Simulation summary

When Nb3PbC (Cmcm, orthorhombic) is calculated with DFT-r2SCAN, the atomic volume is 17.1 Å3/atom.
We ran DFT-r2SCAN on Sc2OSe2 (C2/m, monoclinic) (T/K = 300) and found that its median heat-carrier MFP is 35 nm, its median speed of heat-carrying phonons is 2.6 km s⁻¹ and its median relaxation time τ of the heat carriers is 12 ps.
When CaCuCo2F8 (Cmmm, orthorhombic) is calculated with r²SCAN+U, the nearest-neighbour Cu–F distance is 1.95 Å, the nearest-neighbour Co–F distance is 2.02 Å and the nearest-neighbour Ca–F distance is 2.23 Å.
We ran MACE-MPA-0 (machine-learned potential) on Ti2PtAl3 (R-3m, rhombohedral) and found that its elastic stiffness c44 is 91.50 GPa, its Poisson's ratio νH in the Hill approximation is 0.267, its polycrystalline P-wave velocity is 6.351 km s⁻¹, its aggregate shear-wave velocity VS is 3.581 km s⁻¹ and its Debye temperature (elastic) is 475.2 K.